When Be2Ge2P3Sb [C2, No. 5] is calculated with r²SCAN, the mean distance from the Sb site to its 4 nearest neighbours is 2.492 Å.